Calculations on orthorhombic PbSi7C2Ge6 [Imm2] with DFT-r2SCAN yield a unit cell volume of 605.4 Å³ and a number of formula units Z of 2. With DFT-PBEsol, we obtain for MgPt6Al [P4/mmm] a unit cell volume of 117.9 Å³ and a number of atoms in the cell of 8. Calculations on monoclinic GeSiN2O [Cm] with DFT-PBE yield a unit cell volume (Z = 4) of 264.1 Å³. With DFT-r2SCAN, we obtain for PuB12 [Fm-3m] a unit cell volume of 417.0 Å³ and a number of atoms in the cell of 52. Calculations on δ-Al3Ni2 with PW91 yield a unit cell volume of 69.42 Å³, a number of atoms in the cell of 5 and a volume per atom of 13.88 Å³. Calculations on monoclinic Os3CoAs8 [P2/m] with DFT-r2SCAN yield a unit cell volume (12 atoms) of 199.8 Å³. With OFR2, we obtain for tetragonal GaInMg2Ba [I4mm] a unit cell volume (Z = 2) of 269.6 Å³ and a volume per atom of 26.96 Å³. With DFT-PBEsol, we obtain for Cs2UI6 [P-3m1] a unit cell volume of 401.4 Å³ and a number of formula units Z of 1. With DFT-PBE, we obtain for hexagonal SnPt3Ca6 [P6_3mc] a unit cell volume of 526.0 Å³, a number of atoms in the cell of 20 and a volume per atom of 26.30 Å³. With DFT-r2SCAN, we obtain for Lu2OsO5 [C2/m] a unit cell volume of 404.2 Å³ and a number of atoms in the cell of 32. Calculations on NbV3O10 [Pm] with SCAN+rVV10 yield a unit cell volume (14 atoms) of 161.5 Å³. With DFT-PBE, we obtain for TaGa2Ag [Fmmm] a unit cell volume of 273.0 Å³ and a number of atoms in the cell of 16. With r2SCAN+rVV10, we obtain for orthorhombic NiRb2O3 [Cmcm] a unit cell volume of 456.2 Å³ and a number of atoms in the cell of 24. Calculations on MgAl2SiO6 [R-3] with DFT-r2SCAN yield a unit cell volume (hexagonal axes) of 519.6 Å³, a number of atoms in the cell of 60 and a volume per atom of 8.660 Å³. With DFT-PBE, we obtain for rhombohedral Al3Ga2N4As [R3m] a unit cell volume (hexagonal axes, 30 atoms) of 400.7 Å³ and a volume per atom of 13.36 Å³. With DFT-r2SCAN, we obtain for SrCu2Ga3 [Cmcm] a unit cell volume (24 atoms) of 428.4 Å³ and a volume per atom of 17.85 Å³. Calculations on monoclinic Cr3Cs2S4 [Cm] with r2SCAN+rVV10 yield a unit cell volume (18 atoms) of 475.0 Å³ and a volume per atom of 26.39 Å³. Calculations on Cu3S2 [Ia-3] with DFT-r2SCAN yield a unit cell volume of 1250 Å³ and a number of atoms in the cell of 80. Calculations on hexagonal SiO2 [P6_222] with PET-MAD-S 1.6 (machine-learned potential) yield a unit cell volume of 123.0 Å³, a number of atoms in the cell of 9 and a volume per atom of 13.67 Å³. With DFT-r2SCAN, we obtain for orthorhombic Ga2AuMgBa [Imm2] a unit cell volume of 236.3 Å³ and a number of atoms in the cell of 10. Calculations on orthorhombic ordered Zr0.5Ti0.5Ni2 [Cmmm] with DFT-PBEsol yield a unit cell volume of 155.6 Å³, a number of atoms in the cell of 12 and a volume per atom of 12.97 Å³. With r2SCAN+D3(BJ), we obtain for S [Pnnm] a unit cell volume of 612.7 Å³ and a number of atoms in the cell of 24. With DFT-PBE, we obtain for trigonal InGaBN3 [P3m1] a unit cell volume (12 atoms) of 134.0 Å³. With GFN1-xTB (tight binding), we obtain for Nb a unit cell volume of 38.16 Å³ and a number of atoms in the cell of 2.